DFT results

| formula | space group | system | functional | remark | result |
|---|---|---|---|---|---|
| Y6PtAu5 | Immm | - | r²SCAN | - | unscreened free-carrier plasma energy ħω_p 4.97 eV; lowest of the three principal unscreened plasma energies 4.78 eV; lowest volume plasmon energy Ep 12.04 eV; plasmonic quality factor −ε1/ε2 at 633 nm 0.63; percentage of solar radiation absorbed by an opaque slab 37 %; luminous transmittance T_lum for a 10 nm thin film 56 % |
| rhombohedral Bi₂Te₃ | #166 | native bismuth interstitial (Biᵢ), growth conditions most conducive to defect formation | r2SCAN+rVV10 with HSE06 band edges | further charges may be stable | formation energy ΔEf with the Fermi level at the center of the bandgap 1.09 eV |
| Ba3Zr2TiO9 | P-3m1 | at 600 K | r²SCAN | - | lattice thermal conductivity (kL) 3.0 W/(m·K); lattice thermal conductivity without isotope scattering 3.0 W/(m·K); lattice thermal conductivity at a grain size of 100 nm 2.7 W/(m·K); lattice component of thermal diffusivity 1.1 mm²/s; ρc_v 2.79 MJ/(m³ K); heat-capacity-weighted anharmonic phonon linewidth as a percentage of frequency 7.0 |
| BiAlSeCl4 | I-4 | at 300 K | r2SCAN+rVV10 | - | cutoff frequency for 50% of the phonon heat transport 16 cm-1; cutoff frequency for 90% of the phonon heat transport 41 cm-1 |
| Be₃MgP₂N₆ | #1 | - | r²SCAN | - | average distance from Be to its 4 nearest neighbors 1.781 Å |
| Pd₇Se₂ | #14 | - | r²SCAN | - | avg. Bader charge (Pd) 0.02 e; avg. Bader charge (Se) -0.07 e |
| Al₅Mn₂Mo | #139 | ε_[100] = -3%, uniaxial | SCAN+rVV10 | - | magnetization M 0.64 Bohr magnetons per atom |
| CsTl2ScI6 | R3 | - | r2SCAN+rVV10 | - | mean Cs Bader volume 40.8 Å³; mean Tl Bader volume 34.1 Å³; mean Sc Bader volume 11.6 Å³; mean I Bader volume 53.1 Å³ |
| In₃SrRb₃I₈ | #166 | - | r2SCAN+rVV10 | - | computed band gap 2.98 eV |
| ScSeS | #2 | 300 K | r²SCAN | - | lattice thermal conductivity along the a axis 3.0 W/(m·K); κ_lat (b axis) 3.0 W/(m·K); c-axis lattice thermal conductivity 2.5 W/(m·K) |
| Nb₃BaO₇N | #8 | - | r²SCAN | - | occupation n_2p per N atom 4.1; nitrogen 2p band centre (filled states only, valence band top at zero) -1.18 eV |
| hexagonal delafossite ScCuO₂ | - | conduction electrons | HSE06+SOC | - | Seebeck coefficient α for a doping density of 1e+18/cm³ at 900 K -752 μV K⁻¹; Seebeck coefficient α for a doping density of 1e+19/cm³ at 900 K -554 μV K⁻¹; Seebeck coefficient α for a doping density of 1e+20/cm³ at 900 K -359 μV K⁻¹; Seebeck coefficient α for a doping density of 1e+21/cm³ at 900 K -181 μV K⁻¹ |
| PaCoRbS₃ | #63 | - | r²SCAN | - | Js 0.080 T; spin polarization P at the Fermi energy -100 % |
| GdBa₂O₄ | #139 | - | r²SCAN | - | optical dielectric constant (real part, 633 nm) -1.5; imaginary part of the relative permittivity at 633 nm 0.91 |
| zircon-type YbAsO₄ | - | 600 K | r²SCAN | - | cubic anharmonic force as a percentage of the harmonic force at classical thermal displacements 20; four-phonon share of heat-carrying phonon scattering in per cent 12; 100 × κC/(κP + κC) 11 |
| CuAuSe4 | P2/c | - | r²SCAN | - | occupation n_3d per Cu atom 9.7; centroid of the occupied Cu 3d PDOS (EF = 0) -2.42 eV; occupation n_5d per Au atom 9.3; centroid of the occupied Au 5d PDOS (EF = 0) -4.98 eV; occupation n_4p per Se atom 4.3; centroid of the occupied Se 4p PDOS (EF = 0) -3.80 eV |